Calculated properties

- Cu1 In1 Ni2 (P4/mmm): LDA lowest optical phonon at the zone centre (negative if imaginary) 129.7 cm⁻¹
- SrScPt2Zn (I-4m2): PBEsol lowest optical phonon at the zone centre (negative if imaginary) 86.22 cm⁻¹
- Cr5 Ti1 (C2/m), -2.4% biaxial strain in the (010) plane, other dimensions held: PBEsol lowest optical phonon at the zone centre (negative if imaginary) 238.8 cm⁻¹
- Br1 I2 Sc1 (C2/m), at 1.5 GPa: MACE-MPA-0+D3(BJ) (machine-learned potential) lowest optical phonon at the zone centre (negative if imaginary) 39.51 cm⁻¹
- Na3VS3Se (R3m): MACE-MPA-0 (machine-learned potential) lowest optical phonon at the zone centre (negative if imaginary) 51.39 cm⁻¹
- Br2 Co1 F2 K2 (C2/m), +2% biaxial strain in the (001) plane, other dimensions held: PBEsol lowest optical phonon at the zone centre (negative if imaginary) 61.01 cm⁻¹
- MnP-type WP (Pnma), +2% biaxial strain in the (010) plane: PBEsol lowest optical phonon at the zone centre (negative if imaginary) 116.5 cm⁻¹
- Ca3CoC4 (C2/m), +0.5% biaxial strain in the (100) plane: PET-OMat-S (machine-learned potential) (remark: doubtful: it relaxed to a cell whose proportions differ from the given one's by over 8%) lowest optical phonon at the zone centre (negative if imaginary) 101.8 cm⁻¹
- Au1 Mg1 Zn1 (Pm): PET-MAD-S 1.6 (machine-learned potential) lowest optical phonon at the zone centre (negative if imaginary) 49.40 cm⁻¹
- BeCu2Br4 (I-42m): PET-OMAD-S (machine-learned potential) lowest optical phonon at the zone centre (negative if imaginary) 52.90 cm⁻¹
- H4 Rb2 Zn1 (I4/mmm): PBEsol lowest optical phonon at the zone centre (negative if imaginary) -168.3 cm⁻¹
- Ag1 Hf2 Mo1 (P4/mmm): HSE06 lowest optical phonon at the zone centre (negative if imaginary) 67.74 cm⁻¹